We ran r2SCAN+rVV10 with HSE06 band edges on the CdZnTe2(100) [P-4m2] [zincblende (110)]/MgB7(011) [Imma] heterojunction and found that its barrier height for holes going from CdZnTe2 to MgB7 is -0.201 eV and its barrier height for electrons going from MgB7 to CdZnTe2 is -0.824 eV.
We ran r2SCAN+rVV10 with HSE06 band edges on the InP(110) [F-43m]/CuI(110) [F-43m] heterojunction (remark: not checked against measurements) and found that its barrier height for holes going from InP to CuI is -0.17 eV and its barrier height for electrons going from CuI to InP is -1.35 eV.
When R-3m Ge4As2Te7(0001) on P-3m1 BaMg2Sb2(0001) is calculated with r2SCAN+rVV10 with HSE06 band edges, the barrier height for holes going from Ge4As2Te7 to BaMg2Sb2 is -0.21 eV and the barrier height for electrons going from BaMg2Sb2 to Ge4As2Te7 is -1.21 eV.
When R-3m Bi2Te3(0001) on I4/mmm Bi2O2Se(103), fit 2 is calculated with r2SCAN+rVV10 with HSE06 band edges, the barrier height for holes going from Bi2Te3 to Bi2O2Se is 0.0980 eV and the barrier height for electrons going from Bi2O2Se to Bi2Te3 is -0.589 eV.